DFT results

crystal & symmetry & case & method & result \\
\hline
tetragonal CaMg$_{30}$MnO$_{32}$ & P4/mmm & - & r²SCAN+U & bulk modulus K 164 GPa \\
monoclinic CaMg$_5$Se$_6$ & C2/m & - & r²SCAN+rVV10 & electron effective mass 0.36 m_0 \\
tetragonal Zr$_2$Pd$_3$Zn & P4mm & - & r2SCAN meta-GGA & electric field gradient V$_{zz}$ at Zn -1.36 ×10²¹ V/m²; η$_Q$(Zn) 0.00; magnitude of C$_Q$(Zn) 4.02 MHz; highest Zn NQR frequency 1.21 MHz \\
rhombohedral BaHf(BO$_3$)$_2$ & R$\bar{3}$c & O$_{\mathrm{i}}$ defect & HSE06 hybrid DFT & transition level ε(+1/0) measured from the VBM 0.40 eV; transition level ε(+1/0) measured down from the CBM 6.20 eV; transition level ε(0/−2) measured from the VBM 2.27 eV; transition level ε(0/−2) measured down from the CBM 4.32 eV \\